{"formula": "YCu2Ga2", "sg": "No. 139", "case": "neutral Cu monovacancy, 25-atom cell, from the pure elements", "xc": "PBEsol", "energy of formation [eV]": 0.6}
{"formula": "Y2CS", "sg": "No. 160", "case": "-0.75% biaxial strain in the (11-20) plane", "xc": "PBEsol on HSE06 bands + SOC", "isotropically averaged electron mobility μe at 300 K [cm² V⁻¹ s⁻¹]": 358.6, "mean mobility of electrons parallel to the strained plane at T = 300 K [cm² V⁻¹ s⁻¹]": 326.6, "300 K electron mobility, perpendicular to the plane of strain [cm² V⁻¹ s⁻¹]": 422.7}